DFT results

Calculations on Zr4GeC2S in P-6m2 with rMS-RPBEl yield a unit-cell volume of 128.5 Å³ and a number of atoms in the cell of 8. With PBEsol+U, we obtain for Cu2MgSiSe2Te2 in Fmm2 a unit-cell volume (Z = 4) of 779.2 Å³ and a volume per atom of 24.35 Å³. Calculations on PbFeO(BO3) in Pnma with revTPSS yield a unit-cell volume of 347.2 Å³ and a number of formula units Z of 4. With r²SCAN, we obtain for Sr2Pd3Ag in P63/mmc a unit-cell volume (12 atoms) of 252.8 Å³. Calculations on CsBe3NiF9 in P-6c2 with PBE+U yield a unit-cell volume of 400.7 Å³, a number of atoms in the cell of 28 and a volume per atom of 14.31 Å³. Calculations on FeCoPd in P3m1 with EAM (force field) yield a unit-cell volume of 38.09 Å³, a number of atoms in the cell of 3 and a volume per atom of 12.70 Å³. Calculations on CsAgZrTe2S in Pnma with r²SCAN+rVV10 yield a unit-cell volume of 734.6 Å³ and a number of atoms in the cell of 24. Calculations on BaMnAs2O8 in C2/m with HSE06 (remark: not the ground state) yield a unit-cell volume of 338.5 Å³, a number of formula units Z of 2 and a volume per atom of 14.10 Å³. Calculations on CaAg2Se4 in I41/a with r²SCAN yield a unit-cell volume (Z = 4) of 689.5 Å³. Calculations on BaFe2P2O8 in P-1 with GGA-PBE yield a unit-cell volume of 165.6 Å³ and a number of formula units Z of 1. With r²SCAN, we obtain for ThMo2SiC in Cmcm a unit-cell volume of 337.0 Å³ and a number of formula units Z of 4. Calculations on cubic CsTlCl3 in Fm-3m with SevenNet-l3i5 (machine-learned potential) yield a unit-cell volume (40 atoms) of 1462 Å³. With r²SCAN, we obtain for ZrAu in P4/nmm a unit-cell volume (4 atoms) of 79.71 Å³. Calculations on BaSi2 in P6/mmm with SevenNet-0 (machine-learned potential) yield a unit-cell volume (Z = 1) of 76.98 Å³. With r²SCAN, we obtain for Mg3AgZn8 in R3m a unit-cell volume (hexagonal axes, 36 atoms) of 565.9 Å³ and a volume per atom of 15.72 Å³. Calculations on bcc Fe with GGA-PBE yield a unit-cell volume (2 atoms) of 23.15 Å³. With r²SCAN, we obtain for Ba2LuO3(O2) in P4/mmm a unit-cell volume (Z = 1) of 150.6 Å³. With r²SCAN, we obtain for Fr3LaNb2O8 in P-3m1 a unit-cell volume of 315.0 Å³ and a number of formula units Z of 1. Calculations on PtNi2Fe3 in P3m1 with PET-OMat-S (machine-learned potential) yield a unit-cell volume of 73.64 Å³, a number of atoms in the cell of 6 and a volume per atom of 12.27 Å³. With PET-OMAD-S (machine-learned potential), we obtain for AgNaIn2Te4 in Fmm2 a unit-cell volume (Z = 4) of 1125 Å³. With GGA-PBEsol, we obtain for wurtzite AlAs in P63mc a unit-cell volume of 91.84 Å³ and a number of atoms in the cell of 4. With HSE06, we obtain for La2Fe2CSi2 in C2/m a unit-cell volume (Z = 2) of 243.4 Å³ and a volume per atom of 17.39 Å³. With r²SCAN, we obtain for V4AlSiC2 in P-6m2 a unit-cell volume (8 atoms) of 92.08 Å³ and a volume per atom of 11.51 Å³. With SevenNet-0 (machine-learned potential), we obtain for Cu3Ni2AgIn2 in R3m a unit-cell volume (hexagonal axes, Z = 3) of 351.4 Å³. Calculations on ScGa2AlN4 in Pm with GGA-PBEsol yield a unit-cell volume of 95.48 Å³, a number of atoms in the cell of 8 and a volume per atom of 11.93 Å³. Calculations on Ga7AlAs8 in P3m1 with GFN1-xTB (tight binding) yield a unit-cell volume of 379.9 Å³, a number of atoms in the cell of 16 and a volume per atom of 23.75 Å³. Calculations on HfVN2 in P-6m2 with PET-OMat-S (machine-learned potential) yield a unit-cell volume (4 atoms) of 48.69 Å³ and a volume per atom of 12.17 Å³. With GGA-PBEsol, we obtain for NiPtAg2Cu4 in P4/mmm a unit-cell volume of 207.7 Å³ and a number of atoms in the cell of 16. Calculations on GeP2S6 in R3 with r²SCAN+rVV10 yield a unit-cell volume (hexagonal axes, 27 atoms) of 573.5 Å³. With PBE+D3(BJ), we obtain for tetragonal HfO2 a unit-cell volume (Z = 2) of 67.08 Å³. With r²SCAN, we obtain for CaHfRu6B4 in Pmmm a unit-cell volume (Z = 1) of 153.8 Å³. Calculations on In2Al2As3P in Amm2 with PET-OMAD-S (machine-learned potential) yield a unit-cell volume of 395.3 Å³ and a number of formula units Z of 2.